With r2SCAN+U, we obtain for the copper magnesium zinc oxide CuMg14ZnO16 [Cmmm, No. 65] a decomposition energy (negative if stable) of 14 meV/atom.
Calculations on the thallium ytterbium zinc chloride TlYbZnCl7 [P-1, No. 2] with DFT-r2SCAN yield a decomposition energy (negative if stable) of 30 meV/atom.